DFT results

According to SOGGA, cubic Ir₂FeIn (Fm-3m) has a lowest Γ-point phonon frequency excluding acoustic modes (imaginary reported as negative) of 130.4 cm⁻¹.
According to PET-OMAD-S (machine-learned potential), tetragonal PbGaAlZnLa (P4mm) (remark: doubtful: it relaxed to a cell whose proportions differ from the given one's by over 8%) has a lowest Γ-point phonon frequency excluding acoustic modes (imaginary reported as negative) of -31.16 cm⁻¹.
According to GGA-PBEsol, cubic YAgMgCa (F-43m) has a lowest Γ-point phonon frequency excluding acoustic modes (imaginary reported as negative) of 73.89 cm⁻¹.
According to GGA-PBEsol, PdCu5Zn6 (Cmmm) has a lowest Γ-point phonon frequency excluding acoustic modes (imaginary reported as negative) of 89.17 cm⁻¹.
According to HSE, tetragonal Cu₂STe (P-4m2) has a lowest Γ-point phonon frequency excluding acoustic modes (imaginary reported as negative) of 71.23 cm⁻¹.
According to GGA-PBEsol, SrInClBr2 (P21/m) (+1.2% biaxial strain in the (001) plane) has a lowest Γ-point phonon frequency excluding acoustic modes (imaginary reported as negative) of 28.10 cm⁻¹, an ε∞ (isotropic average) of 4.024 and a polarization-averaged long-wavelength refractive index of 2.006.
At the GGA-PBEsol level, rhombohedral Sc₂PO (R-3m) shows a lowest Γ-point phonon frequency excluding acoustic modes (imaginary reported as negative) of 191.3 cm⁻¹, a phonon resistivity ρph perpendicular to c at T = 300 K of 34.99 μΩ-cm, a c-axis ρe-ph at 300 K of 24.61 μΩ-cm, a λep of 0.575 and an electronic mean free path at T = 300 K of 4.549 nm.
At the MACE-MPA-0+D3(BJ) (machine-learned potential) level, monoclinic tin sesquioxide (C2/m) (under biaxial strain of +2% in the (001) plane, other dimensions fixed) shows a lowest Γ-point phonon frequency excluding acoustic modes (imaginary reported as negative) of 59.21 cm⁻¹.
At the PET-MAD-S 1.6+D3(BJ) (machine-learned potential) level, orthorhombic Ga₂InSb₃ (C222) shows a lowest Γ-point phonon frequency excluding acoustic modes (imaginary reported as negative) of 45.10 cm⁻¹, a lattice thermal conductivity (κxx + κyy + κzz)/3 at 300 K of 13.35 W m⁻¹ K⁻¹ and an average lattice thermal conductivity of the isotopically pure crystal at 300 K of 13.45 W m⁻¹ K⁻¹.
At the r²SCAN level, ZrSb2 (I4/mcm) shows a lowest Γ-point phonon frequency excluding acoustic modes (imaginary reported as negative) of 53.08 cm⁻¹.
At the MACE-MPA-0 (machine-learned potential) level, monoclinic gadolinium pyrosilicate (C2/m) ((100)-plane biaxial strain: -0.75%) shows a lowest Γ-point phonon frequency excluding acoustic modes (imaginary reported as negative) of 68.86 cm⁻¹.
According to GGA-PBEsol, tetragonal CdCsP (P4/nmm) has a lowest Γ-point phonon frequency excluding acoustic modes (imaginary reported as negative) of 57.63 cm⁻¹, a lattice thermal conductivity (κxx + κyy + κzz)/3 at 300 K of 2.313 W m⁻¹ K⁻¹, a basal-plane (⊥ c) lattice thermal conductivity at T = 300 K of 3.009 W m⁻¹ K⁻¹, a lattice thermal conductivity parallel to c (300 K) of 0.921 W m⁻¹ K⁻¹ and an average lattice thermal conductivity of the isotopically pure crystal at 300 K of 2.338 W m⁻¹ K⁻¹.
According to GGA-PBEsol, kesterite-type copper zinc tin sulfide ([001] axis strained uniaxially by +3%) has a lowest Γ-point phonon frequency excluding acoustic modes (imaginary reported as negative) of 79.13 cm⁻¹.
According to r²SCAN, trigonal Cd₂MgSTe₂ (P3m1) has a lowest Γ-point phonon frequency excluding acoustic modes (imaginary reported as negative) of 26.62 cm⁻¹.
According to r²SCAN, cubic Pb₂Lu₂O₇ (Fd-3m) has a lowest Γ-point phonon frequency excluding acoustic modes (imaginary reported as negative) of 69.86 cm⁻¹, an ε∞ (isotropic average) of 5.178, a polarization-averaged long-wavelength refractive index of 2.276 and a Δn (ne − no) of 0.000.
At the GGA-PBEsol level, hexagonal Al₃RhIr₂Zr₃ (P-62m) shows a lowest Γ-point phonon frequency excluding acoustic modes (imaginary reported as negative) of 110.5 cm⁻¹.